DFT results

LaAlGe (space group P63/mmc), neutral La vacancy (site 2 of 2), 48-atom cell | DFT-r2SCAN | average outward movement of the atoms coordinating the defect site -0.132 angstrom | greatest distance moved by any host atom 0.402 angstrom
Zr-Mo-Au compound Zr2MoAu (space group P4/mmm, #123), neutral Mo-site vacancy (VMo), 32 atoms per supercell | DFT-r2SCAN | average outward movement of the atoms coordinating the defect site -0.036 angstrom | greatest distance moved by any host atom 0.037 angstrom
Mg3GaAlN4 (magnesium gallium aluminum nitride) (space group Cc, #9), neutral Ga-site vacancy (VGa), 36 atoms per supercell | DFT-PBEsol | average outward movement of the atoms coordinating the defect site 0.158 angstrom | greatest distance moved by any host atom 0.570 angstrom
Zr2NiAsP (space group P63/mmc, #194), neutral Ni on the As site (NiAs), 30 atoms per supercell | DFT-r2SCAN | average outward movement of the atoms coordinating the defect site -0.048 angstrom | greatest distance moved by any host atom 0.089 angstrom